Computed values

Sr2HgNpO6 (space group No. 12) by r2SCAN -> magnetic moment 0.00 Bohr magnetons per atom
InTiIrO5 (space group No. 26) by r²SCAN+U -> magnetic moment 0.00 Bohr magnetons per atom
Cs2MnAlTe4 (space group No. 70) by r²SCAN+rVV10 -> magnetic moment 0.00 Bohr magnetons per atom
ZnIn2Se4 (space group P-3m1) by HSE06+D3 -> magnetic moment 0.00 Bohr magnetons per atom
MnN (space group No. 194) by r2SCAN -> magnetic moment 0.00 Bohr magnetons per atom
Y8IrS3 (space group No. 186) by r²SCAN+rVV10 -> magnetic moment 0.08 Bohr magnetons per atom
BiSc2F3 (space group P4mm) by r²SCAN+rVV10 -> magnetic moment 0.00 Bohr magnetons per atom
HfTi8PbSi2C6 (space group No. 156) by r2SCAN -> magnetic moment 0.00 Bohr magnetons per atom
LaFe (space group No. 166) by r²SCAN+rVV10 -> magnetic moment 0.00 Bohr magnetons per atom
Cu4PdAl5O10 (space group No. 12) by r2SCAN (remark: the magnetic order is undecided) -> magnetic moment 0.02 Bohr magnetons per atom
Fe2OsBr8 (space group C2/m) by r²SCAN+U+rVV10 -> magnetic moment 0.55 Bohr magnetons per atom
LaCoNiAs2 (space group No. 119), -3% strain along [001], no Poisson relaxation by PBEsol+SOC -> magnetic moment 0.09 Bohr magnetons per atom